{"formula": "ErPO₄", "sg": "Cmcm, orthorhombic", "xc": "PBEsol, quasi-harmonic to first order, at constant pressure", "isobaric heat capacity C_p at 300 K (PBEsol) [J/(mol K)]": 102.0}
{"formula": "Sc₂Hf₅O₁₃ (scandium hafnium oxide)", "sg": "P1, triclinic", "xc": "PBEsol, quasi-harmonic to first order, at constant pressure", "isobaric heat capacity C_p at 300 K (PBEsol) [J/(mol K)]": 390}
{"formula": "TbAgO₂ (terbium silver oxide)", "sg": "R-3m, rhombohedral", "xc": "PBEsol, quasi-harmonic to first order, at constant pressure, with the electrons' part, if any", "isobaric heat capacity C_p at 300 K (PBEsol) [J/(mol K)]": 84.0}
{"formula": "beta-PbLi", "sg": "Pm-3m, cubic", "xc": "PBEsol, quasi-harmonic to first order, at constant pressure, with the electrons' part, if any", "isobaric heat capacity C_p at 300 K (PBEsol) [J/(mol K)]": 49.4}
{"formula": "K2MgF4", "sg": "I4/mmm", "xc": "PBEsol, quasi-harmonic to first order, at constant pressure, with the electrons' part, if any", "isobaric heat capacity C_p at 300 K (PBEsol) [J/(mol K)]": 161.7}
{"formula": "MgTi2CN2", "sg": "P-3m1", "xc": "PBEsol, quasi-harmonic to first order, at constant pressure, with the electrons' part, if any", "isobaric heat capacity C_p at 300 K (PBEsol) [J/(mol K)]": 109.8}
{"formula": "Ta₃C₂N", "sg": "R-3m, rhombohedral", "xc": "PBEsol, quasi-harmonic to first order, at constant pressure, with the electrons' part, if any", "isobaric heat capacity C_p at 300 K (PBEsol) [J/(mol K)]": 112.2}
{"formula": "Ta₂NbN₃ (tantalum niobium nitride)", "sg": "P-62m, hexagonal", "xc": "PBEsol, quasi-harmonic to first order, at constant pressure", "isobaric heat capacity C_p at 300 K (PBEsol) [J/(mol K)]": 111.6}
{"formula": "La₃LuO (lanthanum lutetium oxide)", "sg": "Pm-3m, cubic", "xc": "PBEsol, quasi-harmonic to first order, at constant pressure, with the electrons' part, if any", "isobaric heat capacity C_p at 300 K (PBEsol) [J/(mol K)]": 123.5}
{"formula": "intermetallic PaHfMo₂", "sg": "Fm-3m, cubic", "xc": "PBEsol, quasi-harmonic to first order, at constant pressure", "isobaric heat capacity C_p at 300 K (PBEsol) [J/(mol K)]": 100.8}
{"formula": "intermetallic LiCu₂Zn₃", "sg": "P-3m1, trigonal", "xc": "PBEsol, quasi-harmonic to first order, at constant pressure, with the electrons' part, if any", "isobaric heat capacity C_p at 300 K (PBEsol) [J/(mol K)]": 144.0}
{"formula": "Ho2TcIn", "sg": "Fm-3m", "xc": "PBEsol, quasi-harmonic to first order, at constant pressure, with the electrons' part, if any", "isobaric heat capacity C_p at 300 K (PBEsol) [J/(mol K)]": 100.4}
{"formula": "intermetallic Y₂AgAu₂", "sg": "I4/mmm, tetragonal", "xc": "PBEsol, quasi-harmonic to first order, at constant pressure, with the electrons' part, if any", "isobaric heat capacity C_p at 300 K (PBEsol) [J/(mol K)]": 127.0}
{"formula": "intermetallic Ta₄W₃", "sg": "I4/mmm, tetragonal", "xc": "PBEsol, quasi-harmonic to first order, at constant pressure, with the electrons' part, if any", "isobaric heat capacity C_p at 300 K (PBEsol) [J/(mol K)]": 172.9}
{"formula": "ZrNbSi", "sg": "I4/mmm", "xc": "PBEsol, quasi-harmonic to first order, at constant pressure, with the electrons' part, if any", "isobaric heat capacity C_p at 300 K (PBEsol) [J/(mol K)]": 68.7}
{"formula": "intermetallic Au₂HfAl", "sg": "Fm-3m, cubic", "xc": "PBEsol, quasi-harmonic to first order, at constant pressure", "isobaric heat capacity C_p at 300 K (PBEsol) [J/(mol K)]": 100.0}